cubic In2O3, (V_In–W_In) defect complex by HSE06 => metastable transition level above valence band (+2/+1) 1.21 eV, metastable transition level below conduction band (+2/+1) 1.39 eV, metastable transition level above valence band (+1/0) 1.04 eV, metastable transition level below conduction band (+1/0) 1.57 eV
monoclinic ZrO2 (P21/c), Zr vacancy by HSE06 (remark: the host may rearrange around v_Zr(-1); v_Zr can rearrange into a lower defect) => metastable transition level above valence band (-1/-2) 2.06 eV, metastable transition level below conduction band (-1/-2) 3.15 eV
polar orthorhombic HfO2 (Pca2_1), (Sc_Hf–La_Hf) defect complex by HSE06 => metastable transition level above valence band (-1/-2) 1.15 eV, metastable transition level below conduction band (-1/-2) 4.94 eV
alpha-Al2O3, (Ge_Al–Ge_Al) defect complex by HSE06 => metastable transition level above valence band (-1/-2) 5.62 eV, metastable transition level below conduction band (-1/-2) 2.48 eV, metastable transition level above valence band (-2/-3) 7.99 eV, metastable transition level below conduction band (-2/-3) 0.12 eV
wurtzite GaN (P63mc), Si on Ga's site next to a vacancy of N by HSE06 => metastable transition level above valence band (+3/+2) 0.23 eV, metastable transition level below conduction band (+3/+2) 2.96 eV
rutile (TiO2), (Mg_Ti–F_O) defect complex by HSE06 (remark: sensitive to the host's soft mode; the host may rearrange around F_O–Mg_Ti(+1)) => metastable transition level above valence band (+1/0) 0.61 eV, metastable transition level below conduction band (+1/0) 2.77 eV
alpha-SnO, (K_Sn–Ga_Sn) defect complex by HSE06 => metastable transition level above valence band (0/-1) 0.60 eV, metastable transition level below conduction band (0/-1) 0.02 eV, metastable transition level above valence band (-1/-2) 0.33 eV, metastable transition level below conduction band (-1/-2) 0.28 eV
4H-SiC, (C_i–Al_Si) defect complex by r2SCAN => metastable transition level above valence band (+3/+2) -0.06 eV
cassiterite (SnO2), (V_O–Ta_Sn) defect complex by r2SCAN => metastable transition level above valence band (+3/+2) 1.26 eV, metastable transition level above valence band (+2/+1) 1.37 eV
hafnon (HfSiO4), (P_Si–F_O) defect complex by HSE06 => metastable transition level above valence band (-1/-2) 5.50 eV, metastable transition level below conduction band (-1/-2) 1.74 eV, metastable transition level above valence band (-2/-3) 6.89 eV, metastable transition level below conduction band (-2/-3) 0.35 eV, metastable transition level above valence band (-3/-4) 5.61 eV, metastable transition level below conduction band (-3/-4) 1.63 eV
w-AlN, (V_N–Si_Al) defect complex by r2SCAN (remark: Si_Al–v_N(+4) may not be converged) => metastable transition level above valence band (+4/+3) -0.07 eV